Computed values

VHfCN [P4/nmm, tetragonal] by GGA-PBEsol → volume of the conventional unit cell (Z = 2) 82.99 Å³, volume per atom 10.37 Å³
LiCa2Zn [Pmma, orthorhombic] by r²SCAN → volume of the conventional unit cell (Z = 2) 233.1 Å³
LaYCF [P-3m1, trigonal] by r²SCAN → volume of the conventional unit cell 299.5 Å³, number of formula units Z 4
TlBiO3 [Pca21] by r2SCAN+rVV10 → volume of the conventional unit cell (Z = 4) 320.4 Å³
Rb5Fe3O6 [I-42d, tetragonal] by PBE+U → volume of the conventional unit cell (56 atoms) 1166 Å³, volume per atom 20.82 Å³
La3MnP3Se [R3m] by r²SCAN → volume of the conventional unit cell (hexagonal axes, Z = 3) 652.8 Å³
Hg2W3MoSe8 [P-3m1, trigonal] by r2SCAN+rVV10 → volume of the conventional unit cell 609.6 Å³, number of formula units Z 2
Hf2TaNiSi4 [Pm, monoclinic] by GGA-PBE → volume of the conventional unit cell 125.0 Å³, number of formula units Z 1, volume per atom 15.62 Å³
W2Ru5Cu [Amm2] by r2SCAN+rVV10 → volume of the conventional unit cell 219.3 Å³, number of atoms in the cell 16, volume per atom 13.71 Å³
AuAg6In2 [C2/m, monoclinic] by GAM → volume of the conventional unit cell (18 atoms) 358.8 Å³
In2SeS [P2/m, monoclinic] by MACE-MPA-0+D3(BJ) (machine-learned potential) → volume of the conventional unit cell 197.0 Å³, number of atoms in the cell 8, volume per atom 24.62 Å³
OsSe2 [Pa-3] by RPBE → volume of the conventional unit cell (Z = 4) 220.7 Å³
cubic perovskite BaSiO3 by optPBE-vdW → volume of the conventional unit cell 56.18 Å³, number of atoms in the cell 5, volume per atom 11.24 Å³
LaAu2Pb2 [I4/mmm, tetragonal] by MACE-MPA-0 (machine-learned potential) (remark: doubtful: it relaxed to a cell whose proportions differ from the given one's by over 8%) → volume of the conventional unit cell (Z = 2) 269.9 Å³
Sn3SiSe4 [Pmc2_1, orthorhombic] by r2SCAN+rVV10 → volume of the conventional unit cell 414.4 Å³, number of atoms in the cell 16, volume per atom 25.90 Å³
InAlPSb [R3m, rhombohedral] by r²SCAN → volume of the conventional unit cell (hexagonal axes) 327.6 Å³, number of formula units Z 3
NaLi2Sc6Nb3N12 [Fmm2, orthorhombic] by GGA-PBEsol → volume of the conventional unit cell 1043 Å³, number of formula units Z 4
cubic double perovskite Ba2LuBiO6 by r²SCAN → volume of the conventional unit cell (40 atoms) 621.2 Å³
Sr4Hg3Ga [Pmm2] by HSE03 → volume of the conventional unit cell (8 atoms) 269.6 Å³
CrPoBr [P3m1, trigonal] by r2SCAN+rVV10 → volume of the conventional unit cell (3 atoms) 83.49 Å³
Ir2CoNiCu2Al6 [I4mm, tetragonal] by HSE → volume of the conventional unit cell 303.6 Å³, number of atoms in the cell 24
GdMgSn [I4/mmm, tetragonal] by r²SCAN → volume of the conventional unit cell (Z = 4) 312.6 Å³
AgCu2 [I4/mcm, tetragonal] by DFT-LDA → volume of the conventional unit cell 169.5 Å³, number of atoms in the cell 12, volume per atom 14.13 Å³
TiNbO4 [I-4m2, tetragonal] by GGA-PBE → volume of the conventional unit cell (12 atoms) 150.9 Å³
orthorhombic YNiO3 perovskite by r²SCAN → volume of the conventional unit cell 210.2 Å³, number of formula units Z 4, volume per atom 10.51 Å³
VW2MoSi8 [P4/mmm, tetragonal] by r²SCAN → volume of the conventional unit cell 158.3 Å³, number of formula units Z 1
Na2LiAu3C6 [R32] by DFT-LDA → volume of the conventional unit cell (hexagonal axes) 626.7 Å³, number of atoms in the cell 36, volume per atom 17.41 Å³
Ca2CoAsO6 [C2/m, monoclinic] by PBE+U → volume of the conventional unit cell (Z = 2) 220.0 Å³, volume per atom 11.00 Å³
Ni2AgRu4 [Imm2, orthorhombic] by r²SCAN → volume of the conventional unit cell (14 atoms) 186.4 Å³
K2GaScO4 [P2/m, monoclinic] by HISS+SOC → volume of the conventional unit cell (Z = 1) 101.7 Å³
Ti4GaC2S [P-6m2, hexagonal] by GGA-PBEsol → volume of the conventional unit cell (Z = 1) 101.9 Å³, volume per atom 12.73 Å³
Sc12Ni5Sn [Immm, orthorhombic] by r²SCAN → volume of the conventional unit cell 709.2 Å³, number of formula units Z 2